DFT results

With r2SCAN+U, we obtain for Ba1 Mo2 O14 P4 (C2/c) a Δa/a (%) per 1% ΔV/V of 0.17, a relative change in lattice constant b (%) for a volume expansion of 1% of 0.41 and a relative change in cell parameter c (%) for a relative volume change of 1% of 0.46. With r²SCAN, we obtain for elemental mercury (P6/mmm) a Δa/a (%) per 1% ΔV/V of 0.31 and a relative change in cell parameter c (%) for a relative volume change of 1% of 0.38.